| Compound | Space group | Functional | Remark | Result |
|---|---|---|---|---|
| tetragonal intermetallic BaAu2InSn | #119 | r²SCAN+SOC | - | volume of the unit cell (Z = 2) 260.9 Å³; volume per atom 26.09 Å³ |
| orthorhombic intermetallic MnFeSn | #62 | HSE06 | doubtful | volume of the unit cell 205.1 Å³; number of atoms in the cell 12; volume per atom 17.09 Å³ |